Computed values

- Co₂Ga₂Se₅ (P-3m1), under an applied pressure of 1.5 GPa: DFT-LDA spin polarisation near the Fermi level -18.39 %, maximum spin magnetic moment on a single atom 0.513 μB